UMnSiN [P4/nmm]
functional: r2SCAN+rVV10
ρ_calc: 9.00 g/cm³
cohesive energy of the solid: 5.67 eV per atom
electronic density of states at the Fermi level N(EF): 0.596 per eV per atom

orthorhombic AgTiF5 (silver titanium fluoride) [No. 71]
functional: r²SCAN
ρ_calc: 3.77 g/cm³
ΔE vs. competing phases: 5 meV per atom
cohesive energy of the solid: 4.67 eV per atom

rhombohedral LiNi2B (lithium nickel boride) [No. 166]
functional: r²SCAN
ρ_calc: 5.53 g/cm³
cohesive energy of the solid: 4.48 eV per atom
electronic density of states at the Fermi level N(EF): 0.28 per eV per atom

SrCaCu4O4 [I-4m2], no spin
functional: r²SCAN
ρ_calc: 5.34 g/cm³
cohesive energy of the solid: 4.61 eV per atom

Na5Li4Ca3O4 [P-3m1]
functional: r²SCAN
ρ_calc: 1.76 g/cm³
ΔE vs. competing phases: 87 meV per atom
cohesive energy of the solid: 3.32 eV per atom
electronic density of states at the Fermi level N(EF): 0.22 per eV per atom

orthorhombic V-Ir compound VIr2 [No. 71]
functional: GGA-PBE
ρ_calc: 17.09 g/cm³
ΔE vs. competing phases: 148 meV per atom
cohesive energy of the solid: 7.05 eV per atom
electronic density of states at the Fermi level N(EF): 0.96 per eV per atom

trigonal K2BaO2 (potassium barium oxide) [No. 164]
functional: r²SCAN
ρ_calc: 3.87 g/cm³
ΔE vs. competing phases: 40 meV per atom
cohesive energy of the solid: 3.65 eV per atom

MnCO3·H2O [P21/c]
functional: r2SCAN+U+rVV10
ρ_calc: 3.08 g/cm³
ΔE vs. competing phases: 17 meV per atom

trigonal Hf5Tl2Se8Br6 [No. 147]
functional: r2SCAN+rVV10
ρ_calc: 6.75 g/cm³
ΔE vs. competing phases: 13 meV per atom
cohesive energy of the solid: 4.72 eV per atom

orthorhombic Mn5SiC2 [No. 63]
functional: r²SCAN
ρ_calc: 6.28 g/cm³
cohesive energy of the solid: 4.65 eV per atom
electronic density of states at the Fermi level N(EF): 0.393 per eV per atom

monoclinic RbAgBr4 (rubidium silver bromide) [No. 14]
functional: r2SCAN+rVV10
ρ_calc: 4.42 g/cm³
cohesive energy of the solid: 2.47 eV per atom

rhombohedral InGaO3 (indium gallium oxide) [No. 155], R3 atomic arrangement with 75% mixed pairs
functional: GGA-PBE
ρ_calc: 6.630 g/cm³
mean distance to the closest neighbouring atom: 2.057 Å

trigonal Y2CI2 [No. 164]
functional: r2SCAN+D4
ρ_calc: 5.39 g/cm³
ΔE vs. competing phases: -11 meV per atom

cubic SrPt6P2 (strontium platinum phosphide) [No. 205]
functional: r²SCAN
ρ_calc: 14.20 g/cm³
ΔE vs. competing phases: -39 meV per atom
cohesive energy of the solid: 5.49 eV per atom
electronic density of states at the Fermi level N(EF): 0.36 per eV per atom

YBiAl2Se6 [Pm]
functional: r2SCAN+rVV10
ρ_calc: 4.86 g/cm³
ΔE vs. competing phases: 32 meV per atom
cohesive energy of the solid: 4.18 eV per atom

MgCdTe2 [P3m1]
functional: GGA-PBEsol
ρ_calc: 4.809 g/cm³
mean distance to the closest neighbouring atom: 2.798 Å
unit cell dimension a: 4.575 Å
length of lattice vector c: 14.93 Å
average distance from the Te site to its 4 nearest neighbors: 2.801 Å